DFT results

formula; symmetry; method; result
Mg3Al3N5; R3m; r2SCAN meta-GGA; "unit cell volume (hexagonal axes) 368.9 Å³; number of atoms in the cell 33"
Bi2Pb3Se6; R-3m, rhombohedral; r²SCAN+rVV10; "volume of the conventional unit cell (hexagonal axes) 955.2 Å³; number of formula units Z 3"
SiTi3; I-42m, tetragonal; r2SCAN meta-GGA; "volume of the unit cell 518.1 Å³; number of formula units Z 8"
C3N6Tb2; C2/m, monoclinic; rev-vdW-DF2; "conventional cell volume 282.0 Å³; number of atoms in the cell 22"